formula  symmetry  case  method  remark  result
K2NaLiS2  Ibam  -  r²SCAN  -  effective mass of holes in the a direction 1.6 mₑ; c-axis hole effective mass 1.6 mₑ; mh* (∥ b) 40 mₑ
Mn3TiSe6  R3  T/K = 300  r²SCAN  metallic, and in good metals electrons carry most of the heat; the lattice part leaves out scattering by electrons, so may be too high  lattice contribution to the thermal conductivity parallel to a 1.7 W/(m K); κL,b 1.7 W/(m K); κL,c 2.4 W/(m K)
ZrTi2In  P4/mmm  -  r²SCAN  -  reflectance at a wavelength of 450 nm 52 %; reflectance at a wavelength of 550 nm 55 %; reflectance at a wavelength of 633 nm 54 %; reflectance at a wavelength of 650 nm 55 %
Lu2O2Te  I4/mmm  -  r²SCAN  -  ΔHf -3.15 eV per atom
KNbS3  P21/m  -  r²SCAN+rVV10  -  energy above hull (E_hull) 33 meV atom⁻¹; atomization energy per atom 4.65 eV per atom; density 2.96 g/cm3
Gd2BiO2(101) (I4/mmm)/ZrH2(101) (I4/mmm) junction  -  -  r²SCAN+rVV10  -  interfacial work of separation 1.12 J m⁻²; shortest nearest-neighbour distance across the interface 2.11 Å; work function of Gd2BiO2 minus that of ZrH2 -0.37 eV
D022 NbAl3  I4/mmm  at 300 K  r²SCAN  metallic, and in good metals electrons carry most of the heat; the lattice part leaves out scattering by electrons, so may be too high  lattice heat conductivity 34 W/(m K); kL (no isotope scattering) 34 W/(m K); lattice thermal conductivity κL for 100 nm grains 22 W/(m K); lattice thermal diffusivity 15 mm²/s; constant-volume heat capacity 2.28 MJ/(m³ K); heat-capacity-weighted mean anharmonic linewidth relative to frequency (%) 0.50
NbRu4Sn3  I4/mmm  -  r²SCAN  -  bulk modulus B 210 GPa
Sb6O7(SO4)2  Ccc2  (010)-oriented surface, outermost layer O, subsurface Sb, from the bulk band edges  r²SCAN  -  VBM depth below vacuum 6.77 eV
HfNb3O6  R-3  -  r²SCAN  -  elastic shear modulus 69.5 GPa; elastic modulus 181 GPa; ν 0.30; density 6.58 g/cm3; bulk modulus −V(∂P/∂V) 152 GPa; elastic anisotropy (universal index) 0.81
C24H12F8I2N6O2  P-1  -  r²SCAN+rVV10  -  energy above hull (E_hull) 424 meV atom⁻¹; atomization energy per atom 5.00 eV per atom; density 2.22 g/cm3; SOC-corrected formation energy -0.230 eV per atom
Cu2ZnGeTeS3  Cm  (010) surface  r²SCAN  -  E_surf 0.50 J m⁻²
Sr2Pd6As  C2/m  -  r²SCAN  -  interband ε2 at 0.5 eV 67; interband ε2 at 0.75 eV 33; interband ε2 at 1 eV 27; interband ε2 at 1.25 eV 22; interband ε2 at 1.5 eV 19; interband ε2 at 2 eV 13
NaSr11B4N12  P4/mmm  -  r²SCAN  -  ΔHf -1.02 eV per atom
Sr2TeCl2  P-3m1  -  r²SCAN+rVV10  -  bulk modulus B 38 GPa
Ba2Cu2In  C2/c  -  r²SCAN  -  Fermi-level DOS projected onto Ba 5d orbitals (per eV per Ba atom) 0.69; Fermi-level DOS projected onto Cu 3d orbitals (per eV per Cu atom) 0.092; Fermi-level DOS projected onto In 5s orbitals (per eV per In atom) 0.037; Fermi-level DOS projected onto In 5p orbitals (per eV per In atom) 1.13
Na3ErBr6  P21/c  -  HSE  4f levels left out  calculated E_gap 5.58 eV
NaBa2Ag2  P4/mbm  -  r²SCAN  -  mean Na Bader volume 21.4 Å^3; mean Ba Bader volume 35.0 Å^3; mean Ag Bader volume 45.2 Å^3
K3NbS4  Pnma  -  r²SCAN+rVV10  -  energy above hull (E_hull) 0.0 meV atom⁻¹; atomization energy per atom 4.18 eV per atom; density 2.45 g/cm3
Na(110) (Im-3m)/NiMnSb(110) (F-43m) junction  -  -  r²SCAN+rVV10  -  interfacial work of separation 1.35 J m⁻²; shortest nearest-neighbour distance across the interface 3.07 Å; work function of Na minus that of NiMnSb -1.55 eV
Ag6PtF12  R-3  -  r²SCAN  -  slope of ln(magnetic moment) vs. ln(volume) -0.05; bulk modulus −V(∂P/∂V) 63.4 GPa
Ca2Ir3PdSn4  P-4m2  119Sn Mössbauer spectrum  r²SCAN  -  mean IS (vs. CaSnO3 or SnO2) 1.59 mm/s
CaLaGa2  Amm2  -  r²SCAN  -  magnitude of CQ(La) 6.45 MHz; highest NQR transition frequency for La 1.37 MHz
RbAu  F-43m  (110)-oriented surface  r²SCAN+rVV10  -  VBM depth below vacuum 5.04 eV
AgIn3As2Te2  P-4m2  Ga substituting for In (next to 2 As and 2 Te), 1 in 12  GGA-PBEsol  -  calculated gap between the highest occupied and lowest unoccupied levels 0.000 eV
La2RhIrB2N2  P-4m2  -  r²SCAN  -  phonon energy at 50% accumulation of the 77 K electrical resistivity 14 meV
ZrAuGa  F-43m  -  HSE  -  calculated Eg^dir 1.029 eV; G_VRH 58.01 GPa; isotropic Young's modulus in the Voigt–Reuss–Hill (VRH) scheme 151.4 GPa; single-crystal elastic constant C11 183.6 GPa; single-crystal elastic constant C12 101.8 GPa; single-crystal elastic constant C44 73.32 GPa
Al6PAs3Sb2  P-4m2  -  GGA-PBEsol  -  lowest optical phonon frequency at Γ (imaginary shown as negative) 51.52 1/cm
Rb2P3  Fmmm  -  r²SCAN+rVV10 shifted to the HSE06 gap  -  refractive index in the long-wavelength limit 2.44; optical dielectric constant 5.95; refractive index n (λ = 589 nm) 3.21; birefringence in the long-wavelength limit 0.655; birefringence (λ = 589 nm) 1.575; E_onset (direct absorption, α = 1/μm) 1.82 eV
I4/m Ti5Te4(100) on F-43m ZnTe(110)  -  -  r²SCAN+rVV10  -  shortest nearest-neighbour distance across the interface 3.34 Å; interface dipole 0.00449 eV
Pd2PtAg  P4/mmm  -  N12  -  single-crystal elastic constant C13 146.5 GPa; single-crystal elastic constant C33 216.3 GPa; single-crystal elastic constant C44 75.42 GPa; Hill-averaged Poisson ratio 0.357; polycrystalline longitudinal sound velocity 4.199 km s⁻¹; vt (polycrystal) 1.981 km s⁻¹
Y2Mg  Pnma  -  r²SCAN  -  mean Y Bader volume 26.3 Å^3; mean Mg Bader volume 37.0 Å^3